r2SCAN run on enargite-type copper selenophosphate finished: Frohlich coupling (hole) = 0.12, Frohlich coupling (electron) = 0.051
r2SCAN run on chalcopyrite zinc germanium diphosphide finished: Frohlich coupling (hole) = 0.13, Frohlich coupling (electron) = 0.14
r2SCAN run on ordered Mg₀.₅Cd₀.₅Te [P3m1] finished: Frohlich coupling (hole) = 1.0, Frohlich coupling (electron) = 0.44
r2SCAN run on ordered Mg₀.₂Cd₀.₈O [I4̄] finished: Frohlich coupling (hole) = 2.1, Frohlich coupling (electron) = 0.56